scheelite-type ZrGeO4
functional: DFT-r2SCAN
thermal pressure coefficient along the a axis at 300 K: 3.1 MPa/K
temperature derivative of thermal pressure in the b direction at 300 K: 3.1 MPa/K
compressive thermal stress along c per unit temperature rise in a fixed cell at 300 K: 3.3 MPa/K

NiAs-type AlAs
functional: DFT-r2SCAN
thermal pressure coefficient along the a axis at 300 K: 3.4 MPa/K
temperature derivative of thermal pressure in the b direction at 300 K: 3.4 MPa/K
compressive thermal stress along c per unit temperature rise in a fixed cell at 300 K: 5.5 MPa/K